## Tl3SbTe4 [I-43m]
r2SCAN+rVV10 results
volume of the conventional unit cell: 550.2 Å³
number of atoms in the cell: 16

## LiCaN (lithium calcium nitride) [Pnma, #62]
r2SCAN results
volume of the conventional unit cell: 169.6 Å³
number of formula units Z: 4

## CuCoS2 (copper cobalt sulfide) [R-3m, #166]
PBEsol results
unit cell volume (hexagonal axes): 157.2 Å³
number of atoms in the cell: 12

## GaAl2As3 (gallium aluminum arsenide) [P63mc, #186]
r2SCAN results
volume of the unit cell: 274.2 Å³
number of atoms in the cell: 12
volume per atom: 22.85 Å³

## Rb2Au2SnS4 (rubidium gold tin sulfide) [P-1, #2]
r2SCAN+rVV10 results
unit-cell volume (Z = 2): 508.0 Å³

## BiSeBr [P21/m]
rVV10 results
unit cell volume (Z = 2): 194.5 Å³

## Sr3SbSe4 [I4/mmm, #139]
r2SCAN+rVV10 results
volume of the conventional unit cell: 472.5 Å³
number of formula units Z: 2
volume per atom: 29.53 Å³

## nickel diarsenide [C2/c, #15]
PET-OMat-S (machine-learned potential) results
volume of the unit cell: 215.6 Å³
number of atoms in the cell: 12

## Hf-Ta-Mn compound Hf2TaMn3 [R-3m, #166]
HSE03 results
remark: doubtful
unit cell volume (hexagonal axes): 331.8 Å³
number of atoms in the cell: 18

## Ag2AuGe [Pmm2]
r2SCAN results
unit cell volume (4 atoms): 70.24 Å³

## Ir-Rh compound IrRh3 [Cmmm, #65]
vdW-DF3-opt2 results
unit cell volume: 111.1 Å³
number of atoms in the cell: 8

## Sc4Bi3SbSe4 [I4mm, #107]
N12 results
unit cell volume (Z = 2): 571.8 Å³

## Na2CaCl4 (sodium calcium chloride) [C2/m, #12]
PBEsol results
cell volume: 356.0 Å³
number of formula units Z: 2
volume per atom: 25.43 Å³

## KLiBaGeO4 [I-4, #82]
HSE06 results
unit-cell volume: 236.2 Å³
number of atoms in the cell: 16

## Y-Mn-Ir compound Y2MnIr2 [Immm, #71]
r2SCAN results
conventional cell volume: 202.9 Å³
number of atoms in the cell: 10

## Zr-Nb-Ru compound Zr3NbRu [R3m, #160]
r2SCAN results
volume of the unit cell (hexagonal axes, 15 atoms): 293.9 Å³